Ca-Mg-Rh-In compound CaMgRhIn3 (No. 51)
functional: DFT (r2SCAN)
shear modulus of elasticity: 33.3 GPa
E: 84.8 GPa
Poisson's ratio ν: 0.27
calculated density: 6.35 g/cc
incompressibility K: 62.5 GPa
AU: 1.4